DFT results

Within PET-OMat-S (machine-learned potential), Hf₂PtNi (No. 11) is found to have a unit cell volume (Z = 2) of 141.1 Å³. Ba2Ag4Zn3Al (P-4m2) was studied in DFT-r2SCAN, where its volume of the conventional unit cell equals 233.4 Å³, its number of atoms in the cell equals 10 and its volume per atom equals 23.34 Å³. Within DFT-r2SCAN, Ga3Al2P3Sb2 (Imm2) is found to have a unit cell volume of 469.8 Å³, a number of formula units Z of 2 and a volume per atom of 23.49 Å³. CsBe2ScAl6V2O18 (R-3m) was studied in DFT-r2SCAN, where its volume of the unit cell (hexagonal axes) equals 1056 Å³ and its number of atoms in the cell equals 90. CsCePdTe₃ (No. 63) was studied in r2SCAN+rVV10, where its unit cell volume (24 atoms) equals 830.2 Å³. MgScInGa (No. 47) was studied in DFT-PBEsol, where its cell volume V (Z = 1) equals 77.90 Å³. Cd4SeTe3 (R3m) was studied in bond-order (force field), where its conventional cell volume (hexagonal axes) equals 775.6 Å³ and its number of atoms in the cell equals 24. NpMn2 (Fd-3m) was studied in DFT-r2SCAN, where its unit cell volume equals 413.8 Å³ and its number of formula units Z equals 8. Within PET-MAD-S 1.6 (machine-learned potential), CsGeI₂Br (No. 47) is found to have a unit cell volume (5 atoms) of 196.4 Å³. Ti₅Ge₃ (No. 193) was studied in r2SCAN-L, where its unit cell volume equals 256.6 Å³, its number of formula units Z equals 2 and its volume per atom equals 16.04 Å³. Within PET-OMAD-S (machine-learned potential), SrPtAl₂Si (No. 107) is found to have a unit cell volume (10 atoms) of 193.4 Å³. GdYBi₁₆As₆Te₁₈ (No. 1) was studied in r2SCAN+rVV10, where its unit-cell volume (Z = 1) equals 1389 Å³ and its volume per atom equals 33.08 Å³.